{"formula": "a-Sn–Ge–Se (12 at.% Sn, 21 at.% Ge and 67 at.% Se)", "xc": "r2SCAN+rVV10", "remark": "a learned potential made the glass", "dens. [g cm⁻³]": 4.48}
{"formula": "tetragonal Ta2B", "sg": "I4/mcm", "xc": "r2SCAN meta-GGA", "mass per unit volume [g cm⁻³]": 15.20, "signed distance to the hull of all other phases (positive above) [meV atom⁻¹]": 33, "E_coh [eV atom⁻¹]": 7.95, "electronic density of states at the Fermi level N(E_F) [per eV per atom]": 0.44, "experimental value": "density 15.18 g/cm³ (C16, X-ray density)"}
{"formula": "amorphous W–Y–Pd–Al alloy (51 at.% W, 20 at.% Y, 17 at.% Pd and 12 at.% Al)", "xc": "r2SCAN meta-GGA", "remark": "a learned potential made the glass; the alloy has partly unmixed", "dens. [g cm⁻³]": 11.7}
{"formula": "wurtz-stannite Ag2CdSiS4", "xc": "r2SCAN+rVV10", "mass per unit volume [g cm⁻³]": 4.60, "signed distance to the hull of all other phases (positive above) [meV atom⁻¹]": -7, "E_coh [eV atom⁻¹]": 3.66}
{"formula": "hexagonal CsKPdSi2", "sg": "P-6m2", "xc": "DFT (PBEsol)", "mass per unit volume [g cm⁻³]": 2.804, "mean nearest-neighbour (NN) spacing [Å]": 2.687, "unit-cell edge length a [Å]": 5.853, "c lattice constant [Å]": 6.680, "mean K-site bond distance (CN = 6) [Å]": 3.541}
{"formula": "rhombohedral CdHgZn2O4", "sg": "R3m", "xc": "r2SCAN meta-GGA", "mass per unit volume [g cm⁻³]": 7.483, "mean nearest-neighbour (NN) spacing [Å]": 2.032, "unit-cell edge length a [Å]": 3.349, "c lattice constant [Å]": 34.81, "mean O-site bond distance (CN = 4) [Å]": 2.104}
{"formula": "monoclinic ZnHg4SSeTe3", "sg": "Cm", "xc": "r2SCAN meta-GGA", "mass per unit volume [g cm⁻³]": 7.397, "mean nearest-neighbour (NN) spacing [Å]": 2.640, "unit-cell edge length a [Å]": 23.20, "length of lattice vector b [Å]": 4.397, "c lattice constant [Å]": 6.218, "angle between the a and c axes of the conventional cell [degrees]": 105.4}
{"formula": "orthorhombic Ta3Re2B2", "sg": "Cmmm", "xc": "r2SCAN meta-GGA", "mass per unit volume [g cm⁻³]": 16.93, "signed distance to the hull of all other phases (positive above) [meV atom⁻¹]": 0, "E_coh [eV atom⁻¹]": 8.03, "electronic density of states at the Fermi level N(E_F) [per eV per atom]": 0.26}
{"formula": "Ba3RuP3", "sg": "P4/nmm", "xc": "r2SCAN meta-GGA", "mass per unit volume [g cm⁻³]": 4.58, "signed distance to the hull of all other phases (positive above) [meV atom⁻¹]": 315, "E_coh [eV atom⁻¹]": 4.11}
{"formula": "Cd7GeSi8As4P12", "sg": "P1", "case": "no spin", "xc": "r2SCANh", "mass per unit volume [g cm⁻³]": 4.19}
{"formula": "ZrSn2O6", "sg": "P-31m", "xc": "r2SCAN meta-GGA", "mass per unit volume [g cm⁻³]": 6.387, "mean nearest-neighbour (NN) spacing [Å]": 2.078, "unit-cell edge length a [Å]": 5.276, "c lattice constant [Å]": 4.580, "mean Sn-site bond distance (CN = 6) [Å]": 2.071}
{"formula": "cubic ZrTi3N", "sg": "Pm-3m", "xc": "r2SCAN meta-GGA", "mass per unit volume [g cm⁻³]": 5.43, "signed distance to the hull of all other phases (positive above) [meV atom⁻¹]": 137, "E_coh [eV atom⁻¹]": 5.66, "electronic density of states at the Fermi level N(E_F) [per eV per atom]": 0.85}
{"formula": "hexagonal HfTaC2", "sg": "P63/mmc", "xc": "r2SCAN meta-GGA", "mass per unit volume [g cm⁻³]": 13.58, "E_coh [eV atom⁻¹]": 8.24, "electronic density of states at the Fermi level N(E_F) [per eV per atom]": 0.527, "experimental value": "Ta0.5Hf0.5C (alloy, rock salt, Fm-3m): density 13.6 g/cm³ (X-ray diffraction)"}
{"formula": "monoclinic Cu3BeFe8O16", "sg": "C2", "xc": "r2SCAN+U", "mass per unit volume [g cm⁻³]": 5.17, "signed distance to the hull of all other phases (positive above) [meV atom⁻¹]": 121}
{"formula": "anti-ThCr2Si2-type Gd2BiO2", "xc": "r2SCAN meta-GGA", "mass per unit volume [g cm⁻³]": 8.85, "signed distance to the hull of all other phases (positive above) [meV atom⁻¹]": -93, "E_coh [eV atom⁻¹]": 6.07, "electronic density of states at the Fermi level N(E_F) [per eV per atom]": 0.13}
{"formula": "monoclinic Zr2Mn3Ni4", "sg": "C2/m", "xc": "r2SCAN meta-GGA", "mass per unit volume [g cm⁻³]": 7.73, "signed distance to the hull of all other phases (positive above) [meV atom⁻¹]": 71, "E_coh [eV atom⁻¹]": 4.68, "electronic density of states at the Fermi level N(E_F) [per eV per atom]": 0.70}